{"compound": "orthorhombic nickel germanide", "method": "r2SCAN", "bulk modulus B0 [GPa]": 149}
{"compound": "rhombohedral Nb2CuAl3", "space_group": "R-3m, no. 166", "method": "N12", "bulk modulus B0 [GPa]": 163}
{"compound": "tetragonal KMg4Sb3", "space_group": "P4/mmm, no. 123", "method": "PBEsol", "bulk modulus B0 [GPa]": 23}
{"compound": "monoclinic PdSnAs", "space_group": "P21/c, no. 14", "method": "r2SCAN", "bulk modulus B0 [GPa]": 98}
{"compound": "melilite-type Dy2Be2GeO7", "method": "r2SCAN", "bulk modulus B0 [GPa]": 169}
{"compound": "Ti2CuAl", "space_group": "Amm2", "method": "PBEsol", "bulk modulus B0 [GPa]": 126}
{"compound": "tetragonal Li2InGaSe4", "space_group": "I-42m, no. 121", "method": "PBEsol", "bulk modulus B0 [GPa]": 18}
{"compound": "monoclinic CaMgAl2Si2N6", "space_group": "Pc, no. 7", "method": "r2SCAN", "bulk modulus B0 [GPa]": 186}
{"compound": "monoclinic CuGaZrTe3", "space_group": "P21/m, no. 11", "method": "r²SCAN+rVV10", "bulk modulus B0 [GPa]": 36}
{"compound": "tetragonal Sm2MnN2", "space_group": "I4/mmm, no. 139", "method": "r2SCAN", "bulk modulus B0 [GPa]": 131}
{"compound": "rhombohedral Y3SeS2F3", "space_group": "R32, no. 155", "method": "PBEsol", "bulk modulus B0 [GPa]": 107}
{"compound": "cubic Sc6AgGaC2", "space_group": "Fm-3m, no. 225", "method": "PBEsol", "bulk modulus B0 [GPa]": 105}
{"compound": "hexagonal SmAgSi", "space_group": "P-62m, no. 189", "method": "r2SCAN", "bulk modulus B0 [GPa]": 89}
{"compound": "δ′-Ti2N", "space_group": "I41/amd", "method": "r2SCAN", "bulk modulus B0 [GPa]": 193}
{"compound": "tetragonal Sr5Rh2Bi", "space_group": "I4/mcm, no. 140", "method": "r2SCAN", "bulk modulus B0 [GPa]": 32}
{"compound": "RbNaPdC2", "space_group": "P3m1", "method": "PBEsol", "bulk modulus B0 [GPa]": 39}